cubic N2O4 in Im-3 by r²SCAN+rVV10 → net moment per formula unit 0.00 μB
PdBeAs in P4/nmm by r²SCAN → total spin moment per formula unit 0.00 μB
Mg23CdN16 in P1 by r²SCANh → magnetic moment 0.00 μB/formula unit
LaMgI5 in Cmcm by r²SCAN+rVV10 → net magnetisation per formula unit 0.00 μB
barium monosilicide in Pnma by r²SCAN → total magnetic moment per formula unit 0.00 μB
Na2O in Fm-3m by r²SCANh → magnetic moment per formula unit 0.00 μB
SrY2Te4 in P2/m by r²SCAN → net magnetic moment 0.00 μB per formula unit
RbPd2 in Fd-3m by GGA-PBEsol → net magnetic moment 0.00 μB per formula unit